First-principles data

NdNiGa (Pnma); r2SCAN; reflectance (λ = 450 nm) 49 %; reflectance (λ = 550 nm) 53 %; reflectance (λ = 633 nm) 52 %; reflectance (λ = 650 nm) 51 %
BiSnCa₂N (#123); r2SCAN; Sn 5s PDOS per atom integrated over occupied states 1.7; barycentre of the filled part of the Sn 5s band referenced to the Fermi energy -6.77 eV; Sn 5p PDOS per atom integrated over occupied states 2.2; barycentre of the filled part of the Sn 5p band referenced to the Fermi energy -3.08 eV; Bi 6s PDOS per atom integrated over occupied states 1.8; barycentre of the filled part of the Bi 6s band referenced to the Fermi energy -11.27 eV